| Compound | Symmetry | System | Method | G₀W₀(r²SCAN) bandgap [eV] | Minimum direct quasiparticle gap within a single spin channel (G_0W_0, r²SCAN starting point) [eV] | Exchange splitting of the conduction band minimum from G0W0 on top of r2SCAN [eV] | VBM spin splitting from G0W0 with an r2SCAN starting point [eV] |
|---|---|---|---|---|---|---|---|
| F18Fe4Mn3 | I-43m, No. 217 | start: r²SCAN | G0W0 from r²SCAN | 4.34 | 4.35 | 2.89 | 0.84 |